DFT-r2SCAN predicts that delta-SnAu has a cell volume (Z = 2) of 92.08 Å³ and a volume per atom of 23.02 Å³.

rSCAN gives rocksalt SnS a unit cell volume (Z = 4) of 195.9 Å³.

DFT-r2SCAN gives PbGe<sub>3</sub>O<sub>8</sub> (space group No. 65) a cell volume V (Z = 2) of 249.7 Å³.

r²SCAN+rVV10 predicts that CsSnF<sub>5</sub> (cesium tin fluoride) (space group No. 123) has a unit cell volume of 143.2 Å³ and a number of formula units Z of 1.

DFT-PBE predicts that KWPN4 (space group I-4) has a volume of the unit cell (14 atoms) of 253.5 Å³ and a volume per atom of 18.11 Å³.

DFT-PBEsol gives LaMnZn<sub>2</sub> intermetallic (space group No. 123) a unit cell volume (Z = 1) of 73.49 Å³.

PET-OMAD-S (machine-learned potential) predicts that CdBe<sub>4</sub>SSe<sub>4</sub> (space group No. 44) has a conventional cell volume of 363.4 Å³ and a number of formula units Z of 2.

DFT-PBEsol gives RhCu6Ag2 (space group Imm2) a unit-cell volume of 230.6 Å³ and a number of formula units Z of 2.